Calculated properties

According to r2SCAN+rVV10, PtTeSe on phosphorene has a binding energy of 18.82 meV/Å², a spacing of 3.308 Å and an interface dipole of 0.111 eV.
At the r2SCAN+rVV10 level, MoSSe on Mo0.5W0.5Se2 shows a binding energy of 17.5 meV/Å², a spacing of 3.54 Å and an interface dipole of -0.0146 eV.
According to r2SCAN+rVV10, a CdPSe<sub>3</sub>/MoS<sub>2</sub> van der Waals heterostructure has a binding energy of 15.12 meV/Å², a spacing of 3.473 Å and an interface dipole of -0.082 eV.
According to r2SCAN+rVV10, an arsenene/BiClTe van der Waals heterostructure has a binding energy of 11.81 meV/Å², a spacing of 3.653 Å and an interface dipole of 0.052 eV.
According to r2SCAN+rVV10, a MoTeS/PtTe<sub>2</sub> van der Waals heterostructure (remark: unreliable, as it has next to no gap) has a binding energy of 16.7 meV/Å², a spacing of 3.51 Å and an interface dipole of 0.306 eV.
At the r2SCAN+rVV10 level, a CaI<sub>2</sub>/ZrS<sub>2</sub> van der Waals heterostructure shows a binding energy of 9.99 meV/Å², a spacing of 3.57 Å and an interface dipole of -0.0892 eV.
At the r2SCAN+rVV10 level, a WSe<sub>2</sub>/WSSe van der Waals heterostructure shows a binding energy of 17.7 meV/Å², a spacing of 3.55 Å and an interface dipole of 0.00722 eV.
At the r2SCAN+rVV10 level, a MoSe<sub>2</sub>/BiClTe van der Waals heterostructure shows a binding energy of 13.81 meV/Å² and a spacing of 3.657 Å.
According to r2SCAN+rVV10, a ZrS<sub>3</sub>/SnSe<sub>2</sub> van der Waals heterostructure has a binding energy of 14.5 meV/Å², a spacing of 3.38 Å and an interface dipole of -0.0807 eV.
At the r2SCAN+rVV10 level, PtTe2 on HfSeS (remark: unreliable, as it has next to no gap) shows a binding energy of 14.07 meV/Å², a spacing of 3.542 Å and an interface dipole of -0.183 eV.
At the r2SCAN+rVV10 level, Mo0.25W0.75Te2 on HfSSe (remark: unreliable, as it has next to no gap) shows a binding energy of 15.77 meV/Å², a spacing of 3.666 Å and an interface dipole of -0.15 eV.
At the r2SCAN+rVV10 level, a WSSe/MoTe<sub>2</sub> van der Waals heterostructure shows a binding energy of 17.4 meV/Å², a spacing of 3.75 Å and an interface dipole of -0.0147 eV.
At the r2SCAN+rVV10 level, a SnSe/PtTeSe van der Waals heterostructure shows a binding energy of 22.4 meV/Å², a spacing of 3.14 Å and an interface dipole of -0.443 eV.
According to r2SCAN+rVV10, a ZrNBr/phosphorene van der Waals heterostructure has a binding energy of 15.4 meV/Å², a spacing of 3.51 Å and an interface dipole of -0.0876 eV.
At the r2SCAN+rVV10 level, a HfS<sub>2</sub>/In2Se3-up van der Waals heterostructure shows a binding energy of 13.42 meV/Å², a spacing of 3.358 Å and an interface dipole of 0.028 eV.
At the r2SCAN+rVV10 level, a Mo<sub>x</sub>W<sub>1−x</sub>Se<sub>2</sub> (x = 0.25)/WTeS van der Waals heterostructure shows a binding energy of 17.60 meV/Å², a spacing of 3.447 Å and an interface dipole of -0.046 eV.